Calculated properties

crystal	symmetry	functional	result
NbRuIr	P6_3/mmc, no. 194	HISS+SOC	unit cell volume 89.91 Å³; number of atoms in the cell 6
TaNb6Al	I4/mmm, no. 139	r²SCAN	unit cell volume (16 atoms) 284.2 Å³
Li4PbSnO6	C2, no. 5	r²SCAN	unit cell volume 249.6 Å³; number of atoms in the cell 24; volume per atom 10.40 Å³
Cd8Al	I4/mmm	PBEsol	unit cell volume 370.2 Å³; number of atoms in the cell 18; volume per atom 20.57 Å³